DFT results

GAM run on K4IBrCl2F4 (Amm2), -4.5% biaxial strain in the (001) plane finished: average high-frequency dielectric constant = 2.553, direction-averaged n(0) = 1.598
r²SCAN+U and HSE06 run on cubic Cr3B7O13Br finished: static relative permittivity = 9.2
r²SCAN+rVV10 run on Rb4Np3ZrS8 (R-3m) finished: absolute value of the spin moment μS at the Np site (SOC included) = 3.49 μB, absolute value of the spin moment μS at the Zr site (SOC included) = 0.40 μB, net μ_spin (SOC) = 0.07 μB per formula unit
DFT-r2SCAN run on B0.933Ga0.067P (P63mc), random alloy finished: enthalpy of formation = -0.41 eV/atom
r²SCAN+rVV10 run on KYCu2P2 (P-3m1) finished: net magnetization = 0.00 μB/atom
DFT-r2SCAN run on L12 FePt3 (remark: not the ground state) finished: density of states within about 0.2 eV of the Fermi energy = 0.718 states/eV per atom, mean magnitude of the group velocity on the Fermi surface = 4.292 10⁵ m/s, near-EF spin polarization = -24.31 %, largest atomic spin magnetic moment = 3.575 μB; vs experiment: ordered moment = 3.3 μB (Cu3Au type, for Fe, 0 K, saturation moment)
DFT-r2SCAN run on NbMnGa2 (P4/mmm) finished: avg. Bader charge (Nb) = 0.66 e, avg. Bader charge (Mn) = 0.28 e, avg. Bader charge (Ga) = -0.47 e
DFT-HSE06 run on LaVNO (P4/mmm) finished: computed energy gap = 1.42 eV
HSE06+SOC run on ZnAlON (Pmc21), conduction-band electrons finished: Seebeck coefficient at 300 K and a carrier concentration of 1e+18 cm⁻³ = -334 μV/K, Seebeck coefficient at 300 K and a carrier concentration of 1e+19 cm⁻³ = -152 μV/K, Seebeck coefficient at 300 K and a carrier concentration of 1e+20 cm⁻³ = -41 μV/K
r²SCAN with HSE06 band edges run on zircon-type LuVO4 (I41/amd), interstitial V finished: PL band width W(300 K) for electron capture by the +3 state = 0.54 eV
r²SCAN with HSE06 band edges run on titanite-type CaGe2O5 (C2/c), Eu incorporated on the Ca sublattice finished: number of unpaired spins in charge state +1 = 6, number of unpaired spins in charge state 0 = 7
DFT-r2SCAN run on BaSn2IF5 (Pmma) finished: computed change in band gap per unit volumetric strain = 2.53 eV, computed V(∂Eg^dir/∂V) = 2.53 eV
DFT-HSE06 run on LiMnBr4 (P-1) finished: computed energy gap = 1.50 eV
r²SCAN+rVV10 run on KTaOBr4 (C2) finished: volume = 26.8 Å^3/atom
r²SCAN+rVV10 run on K2PdPo2 (Immm) finished: mh* along b = 0.15 m_0, effective hole mass parallel to a = 1.2 m_0, hole effective mass along c = 14 m_0
rVV10 run on Mo2Re2S7Te (Pm) finished: enthalpy of formation = -0.57 eV/atom